Computed values

| Crystal | Symmetry | Method | Real part of the dielectric function at 633 nm | ε″(633 nm) |
|---|---|---|---|---|
| Sc2CoZn | P4/mmm | r²SCAN | 3.9 | 13 |
| Pd4AuZn5 | P4/mmm | r²SCAN | -9.7 | 7.4 |
| Co2 Cu1 Ni5 | Immm | r²SCAN | -14 | 25 |
| Ag2 Al5 Sr1 | Immm | r²SCAN | 3.0 | 32 |
| Y2PtIn3 | Pmm2 | r²SCAN | -0.61 | 22 |
| Cd2Re2O7 | Fd-3m | r²SCAN | 0.39 | 2.7 |
| Pd1 Rh1 Y2 | P4/mmm | r²SCAN | -5.4 | 9.5 |
| La2CoInSn | P4/mmm | r²SCAN | 3.7 | 17 |
| Pd1 Pt1 Zn1 | Cm | r²SCAN | -8.7 | 19 |
| Au1 Ga4 La1 | P21/m | r²SCAN | -10 | 26 |
| Cr1 V3 | R-3m | r²SCAN | 4.9 | 28 |
| Bi1 In2 Mo1 O8 | Cmmm | r²SCAN | 5.1 | 1.5 |
| Al5 Mo1 | R-3c | r²SCAN | 11 | 27 |
| Ni4GeSi | Pnma | r²SCAN | -0.92 | 23 |
| PdAu3Al2 | C2/m | r²SCAN | -13 | 14 |
| Ag4 Al3 | Cm | r²SCAN | -20 | 19 |